| formula | space group | method | remark | total magnetic moment per formula unit [μB] |
|---|---|---|---|---|
| Fe2Ga3 | P-3m1, #164 | PBEsol+SOC | other calculations of this phase find no net moment | 3.67 |